Calculated properties

1. Cs2MnO3 [C2/m]: r2SCAN+U magnetic moment per atom 0.00 μB per atom
2. KAgO2 [P21/c]: r2SCAN+rVV10 modulus of rigidity 30 GPa, Young's modulus (Y) 80 GPa